Sr3CaH6F2 (space group #216) by r²SCAN -> volume per atom 15.7 A^3/atom
SrZn(SeO4)2 (space group #148) by r²SCAN -> main component V_zz of the EFG tensor at Sr 1.42 ×10²¹ V/m², EFG asymmetry parameter η at the Sr site 0.00, unsigned quadrupole coupling constant (QCC) of Sr 10.5 MHz, highest zero-field quadrupole resonance frequency of the Sr nuclei 1.75 MHz, main component V_zz of the EFG tensor at Zn -0.96 ×10²¹ V/m², EFG asymmetry parameter η at the Zn site 0.00
Rb2USi4O12 (space group #2) by r²SCAN -> average phonon frequency of the Rb atoms 67 cm^-1, average phonon frequency of the U atoms 152 cm^-1, average phonon frequency of the Si atoms 600 cm^-1, average phonon frequency of the O atoms 486 cm^-1
YWO4Br (space group #2) by r²SCAN -> bulk elastic modulus 54 GPa
CaCu5-type YCu5 (space group P6/mmm) by r²SCAN -> density of states at the Fermi level 0.47 per eV per atom
La2MgPd3As4 (space group #115) by r²SCAN -> main component V_zz of the EFG tensor at La 2.62 ×10²¹ V/m², EFG asymmetry parameter η at the La site 0.26, unsigned quadrupole coupling constant (QCC) of La 13.0 MHz, highest zero-field quadrupole resonance frequency of the La nuclei 2.77 MHz, main component V_zz of the EFG tensor at Mg -0.06 ×10²¹ V/m², EFG asymmetry parameter η at the Mg site 0.00
Fe8GaGe2 (space group #71) by r²SCAN -> iron 3d density of states at the Fermi energy per eV per iron atom 0.51, gallium 4s density of states at the Fermi energy per eV per gallium atom 0.035, gallium 4p density of states at the Fermi energy per eV per gallium atom 0.28, germanium 4s density of states at the Fermi energy per eV per germanium atom 0.037, germanium 4p density of states at the Fermi energy per eV per germanium atom 0.31
MgCu2InGaS5 (space group Cm) by PET-OMat-S (machine-learned potential) -> bulk elastic modulus 65 GPa